Calculated properties

r²SCAN+rVV10 gives Ca₄Au₂Bi₅ in P2/m an electrons per atom (filled shells, Au 5d) of 9.8, a band centre from the Fermi level (filled shells, Au 5d) of -4.71 eV, an electrons per atom (filled shells, Bi 6s) of 1.9, a band centre from the Fermi level (filled shells, Bi 6s) of -10.97 eV, an electrons per atom (filled shells, Bi 6p) of 3.8 and a band centre from the Fermi level (filled shells, Bi 6p) of -2.53 eV.
r²SCAN predicts that NdPd₂Si₂ in I4/mmm has an electrons per atom (filled shells, Nd 5d) of 2.2, a band centre from the Fermi level (filled shells, Nd 5d) of -2.52 eV, an electrons per atom (filled shells, Pd 4d) of 9.3, a band centre from the Fermi level (filled shells, Pd 4d) of -3.77 eV, an electrons per atom (filled shells, Si 3p) of 2.9 and a band centre from the Fermi level (filled shells, Si 3p) of -3.40 eV.
r²SCAN predicts that KH2C10O8S4 in P-1 has an electrons per atom (filled shells, O 2p) of 4.6, a band centre from the Fermi level (filled shells, O 2p) of -4.48 eV, an electrons per atom (filled shells, S 3p) of 3.5 and a band centre from the Fermi level (filled shells, S 3p) of -5.03 eV.
r²SCAN gives Y₆Au₂Se in P2₁/c an electrons per atom (filled shells, Y 4d) of 2.0, a band centre from the Fermi level (filled shells, Y 4d) of -1.68 eV, an electrons per atom (filled shells, Au 5d) of 9.5, a band centre from the Fermi level (filled shells, Au 5d) of -5.11 eV, an electrons per atom (filled shells, Se 4p) of 4.6 and a band centre from the Fermi level (filled shells, Se 4p) of -4.72 eV.
r²SCAN+rVV10 predicts that La₃YSe₄ in Cmmm has an electrons per atom (filled shells, La 5d) of 2.2, an electrons per atom (filled shells, La 4f) of 0.2, a band centre from the Fermi level (filled shells, La 4f) of -2.25 eV, an electrons per atom (filled shells, Y 4d) of 2.0, an electrons per atom (filled shells, Se 4p) of 4.5 and a band centre from the Fermi level (filled shells, Se 4p) of -4.64 eV.
r²SCAN+rVV10 gives C4H10O3S in P21/c an electrons per atom (filled shells, S 3p) of 2.8 and a band centre from the valence band top (filled shells, S 3p) of -4.33 eV.
r²SCAN predicts that YAsO₃ in R3m has an electrons per atom (filled shells, Y 4d) of 1.1, a band centre from the valence band top (filled shells, Y 4d) of -2.67 eV, an electrons per atom (filled shells, As 4s) of 1.3, a band centre from the valence band top (filled shells, As 4s) of -6.28 eV, an electrons per atom (filled shells, As 4p) of 1.7 and a band centre from the valence band top (filled shells, As 4p) of -3.06 eV.
r²SCAN predicts that LaTeO₄F in C2/m has an electrons per atom (filled shells, La 5d) of 1.0, a band centre from the valence band top (filled shells, La 5d) of -2.29 eV, an electrons per atom (filled shells, La 4f) of 0.2, a band centre from the valence band top (filled shells, La 4f) of -1.39 eV, an electrons per atom (filled shells, Te 5s) of 0.7 and a band centre from the valence band top (filled shells, Te 5s) of -7.68 eV.
r²SCAN predicts that BaPd₆In₄ in P-6m2 has an electrons per atom (filled shells, In 5p) of 2.0 and a band centre from the Fermi level (filled shells, In 5p) of -3.05 eV.
r²SCAN predicts that ZrFeAs in Pnma has an electrons per atom (filled shells, As 4p) of 3.8 and a band centre from the Fermi level (filled shells, As 4p) of -4.84 eV.
r²SCAN+rVV10 gives NbMoS₄ in Pm an electrons per atom (filled shells, Nb 4d) of 4.0, an electrons per atom (filled shells, Mo 4d) of 5.1, a band centre from the valence band top (filled shells, Mo 4d) of -2.87 eV, an electrons per atom (filled shells, S 3p) of 4.3 and a band centre from the valence band top (filled shells, S 3p) of -3.03 eV.
r²SCAN predicts that Rb2KCmF6 in P21/c has an electrons per atom (filled shells, Cm 5f) of 7.1, a band centre from the valence band top (filled shells, Cm 5f) of -0.42 eV, an electrons per atom (filled shells, F 2p) of 5.7 and a band centre from the valence band top (filled shells, F 2p) of -3.27 eV.
r²SCAN gives Ca₂CuAuSb₂ in Pm an electrons per atom (filled shells, Sb 5p) of 4.4 and a band centre from the Fermi level (filled shells, Sb 5p) of -2.99 eV.
r²SCAN predicts that Ru₃Ga₂Al in Cmmm has an electrons per atom (filled shells, Ru 4d) of 7.5, a band centre from the Fermi level (filled shells, Ru 4d) of -2.11 eV, an electrons per atom (filled shells, Ga 4s) of 0.9, a band centre from the Fermi level (filled shells, Ga 4s) of -7.50 eV, an electrons per atom (filled shells, Ga 4p) of 2.0 and a band centre from the Fermi level (filled shells, Ga 4p) of -3.92 eV.
r²SCAN predicts that Ba2RhPt3Ga4 in P-4m2 has an electrons per atom (filled shells, Ba 5p) of 5.9, a band centre from the Fermi level (filled shells, Ba 5p) of -13.26 eV, an electrons per atom (filled shells, Rh 4d) of 8.5, a band centre from the Fermi level (filled shells, Rh 4d) of -2.30 eV, an electrons per atom (filled shells, Pt 5d) of 9.1 and a band centre from the Fermi level (filled shells, Pt 5d) of -3.45 eV.
r²SCAN predicts that LaNiCuAl₂ in P4/nmm has an electrons per atom (filled shells, La 5d) of 2.3, a band centre from the Fermi level (filled shells, La 5d) of -2.25 eV, an electrons per atom (filled shells, La 4f) of 0.2, a band centre from the Fermi level (filled shells, La 4f) of -1.60 eV, an electrons per atom (filled shells, Ni 3d) of 8.9 and a band centre from the Fermi level (filled shells, Ni 3d) of -1.81 eV.
r²SCAN predicts that CaRuO3 in R-3c has an electrons per atom (filled shells, Ru 4d) of 5.9, a band centre from the Fermi level (filled shells, Ru 4d) of -4.13 eV, an electrons per atom (filled shells, O 2p) of 5.0 and a band centre from the Fermi level (filled shells, O 2p) of -4.57 eV.
r²SCAN predicts that TlGd(CO₃)₂ in C2/c has an electrons per atom (filled shells, Tl 6s) of 1.9, a band centre from the valence band top (filled shells, Tl 6s) of -2.37 eV, an electrons per atom (filled shells, Tl 6p) of 0.4, a band centre from the valence band top (filled shells, Tl 6p) of -3.30 eV, an electrons per atom (filled shells, Gd 5d) of 1.1 and a band centre from the valence band top (filled shells, Gd 5d) of -4.13 eV.
r²SCAN gives Rb₂ReO₂F₄ in Cmc2₁ an electrons per atom (filled shells, Rb 4p) of 6.0, a band centre from the valence band top (filled shells, Rb 4p) of -10.46 eV, an electrons per atom (filled shells, Re 5d) of 4.0, a band centre from the valence band top (filled shells, Re 5d) of -6.14 eV, an electrons per atom (filled shells, O 2p) of 4.7 and a band centre from the valence band top (filled shells, O 2p) of -4.46 eV.
r²SCAN gives TiMnFeGe in F-43m an electrons per atom (filled shells, Ti 3d) of 3.1, a band centre from the Fermi level (filled shells, Ti 3d) of -2.13 eV, an electrons per atom (filled shells, Mn 3d) of 5.7, a band centre from the Fermi level (filled shells, Mn 3d) of -3.02 eV, an electrons per atom (filled shells, Fe 3d) of 6.8 and a band centre from the Fermi level (filled shells, Fe 3d) of -2.68 eV.
r²SCAN+rVV10 predicts that Cu₂HgI₃Br in Cm has an electrons per atom (filled shells, Br 4p) of 5.6 and a band centre from the valence band top (filled shells, Br 4p) of -3.64 eV.
r²SCAN gives Sr₂MnPd₃Ge₄ in P-4m2 an electrons per atom (filled shells, Ge 4p) of 3.1 and a band centre from the Fermi level (filled shells, Ge 4p) of -2.81 eV.
r²SCAN gives Y₂Pt₃In₅ in Cmc2₁ an electrons per atom (filled shells, Y 4d) of 2.0, a band centre from the Fermi level (filled shells, Y 4d) of -2.54 eV, an electrons per atom (filled shells, Pt 5d) of 9.0, a band centre from the Fermi level (filled shells, Pt 5d) of -3.43 eV, an electrons per atom (filled shells, In 5s) of 1.1 and a band centre from the Fermi level (filled shells, In 5s) of -5.98 eV.
r²SCAN+U predicts that Ag₃MnO₄ in C2/c has an electrons per atom (filled shells, Ag 4d) of 9.8, a band centre from the valence band top (filled shells, Ag 4d) of -3.21 eV, an electrons per atom (filled shells, Mn 3d) of 4.8, a band centre from the valence band top (filled shells, Mn 3d) of -5.11 eV, an electrons per atom (filled shells, O 2p) of 4.9 and a band centre from the valence band top (filled shells, O 2p) of -4.47 eV.